Calculations on laurionite (Pb(OH)Cl) with DFT (r2SCAN) yield a volume of the unit cell of 281.8 Å³, a number of formula units Z of 4 and a volume per atom of 17.61 Å³.
Calculations on Cu1 Fe2 Pd1 Sb2 (Pmma) with DFT (r2SCAN) yield a cell volume V (Z = 2) of 198.1 Å³.
Calculations on Cl8 K1 Nb3 (P3m1) with r2SCAN+rVV10 yield a unit cell volume (Z = 1) of 309.0 Å³.
Calculations on Rb2GeSeTe (P21/m) with DFT-PBEsol yield a volume of the conventional unit cell of 383.2 Å³, a number of formula units Z of 2 and a volume per atom of 38.32 Å³.